Simulation summary

* monoclinic Sn$_{4}$Sc$_{3}$B (P2/c): PET-MAD, harmonic, on a structure that the potential relaxed and DFT didn't upper edge divided by lower edge of the lowest-frequency gap in the phonon spectrum computed with a machine-learning force field (1 without a gap) 1.26, vibrational zero-point energy calculated with a machine learning force field 35.1 meV per atom, vibrational entropy at 298 K from a machine-learning potential 274.4 J/(mol K)
* tetragonal In$_{5}$MnLa (P4/mmm): r²SCAN E_above_hull 0.0 meV per atom, cohesive energy E$_{c}$ 3.11 eV atom⁻¹, total DOS at the Fermi energy 0.48 per eV per atom, Sommerfeld constant without mass enhancement 7.91 mJ/(mol K²), mass density 7.22 g/cm3
* hexagonal Al$_{3}$Ta$_{4}$ (P6/mmm): r²SCAN E_above_hull 60 meV per atom, cohesive energy E$_{c}$ 6.34 eV atom⁻¹, total DOS at the Fermi energy 0.68 per eV per atom, Sommerfeld constant without mass enhancement 11.20 mJ/(mol K²), mass density 11.54 g/cm3, spin-orbit-corrected formation energy per atom -0.264 eV atom⁻¹
* InRhSbO6 (P-31c): r²SCAN E_above_hull 79 meV per atom, cohesive energy E$_{c}$ 4.44 eV atom⁻¹, total DOS at the Fermi energy 0.32 per eV per atom, Sommerfeld constant without mass enhancement 6.84 mJ/(mol K²), mass density 6.84 g/cm3, spin-orbit-corrected formation energy per atom -1.384 eV atom⁻¹